When Rb<sub>2</sub>MgSiO<sub>4</sub> [I-4] is calculated with DFT-HSE06, the theoretical band gap is 5.63 eV.
When C15 LaRu2 [Fd-3m] is calculated with DFT (LDA), the theoretical band gap is 0.00 eV. Experiment gives it a band gap of 0 eV (Laves, a metal, no gap).